rhombohedral Li2TlPuO6 (R3, #146) / DFT-r2SCAN / volume of the unit cell (hexagonal axes) 359.4 Å³ / number of formula units Z 3
monoclinic Zr6C5O (C2/m, #12) / DFT-r2SCAN / volume of the unit cell (24 atoms) 310.1 Å³
Ti10PdPt (C2/m) / TM / volume of the unit cell 390.8 Å³ / number of atoms in the cell 24
CaBeZnTe3 (P3m1) / DFT-r2SCAN / volume of the unit cell 184.2 Å³ / number of atoms in the cell 6
tetragonal SrCu2Zn4 (I4/mmm, #139) / DFT-r2SCAN / volume of the unit cell (Z = 2) 226.1 Å³
trigonal HfMoN2 (P-3m1, #164) / DFT-PBE / volume of the unit cell (Z = 1) 44.01 Å³
tetragonal Hf2Ni2PbSi (P-4m2, #115) / DFT-PBE / volume of the unit cell (6 atoms) 108.0 Å³
half-Heusler LuAuSn / DFT-PBEsol / volume of the unit cell (Z = 4) 282.0 Å³
monoclinic TiRuNiSi3 (Pm, #6) / MACE-MPA-0 (machine-learned potential) / volume of the unit cell 157.9 Å³ / number of formula units Z 2 / volume per atom 13.16 Å³
Zn3Ag (Imm2) / DFT-PBEsol / volume of the unit cell (8 atoms) 116.8 Å³
tetragonal copper(I) tetrabromoaluminate (CuAlBr4) (I-4, #82) / DFT-PBEsol / volume of the unit cell 345.3 Å³ / number of atoms in the cell 12
rhombohedral ScRuNi2O6 (R3, #146) / PET-OMat-S (machine-learned potential) (remark: not the ground state) / volume of the unit cell (hexagonal axes) 326.3 Å³ / number of atoms in the cell 30
RuGe (Pm-3m) / DFT-r2SCAN / volume of the unit cell (2 atoms) 27.31 Å³ / volume per atom 13.65 Å³
hexagonal Mn3Pb (P6_3/mmc, #194) / DFT-PBEsol / volume of the unit cell 112.3 Å³ / number of atoms in the cell 8
monoclinic ErNi2B2 (C2/c, #15) / DFT-PBE / volume of the unit cell 239.8 Å³ / number of formula units Z 4 / volume per atom 11.99 Å³
orthorhombic HfPtSi2 (Pmn2_1, #31) / PET-MAD-S 1.6 (machine-learned potential) / volume of the unit cell 123.0 Å³ / number of atoms in the cell 8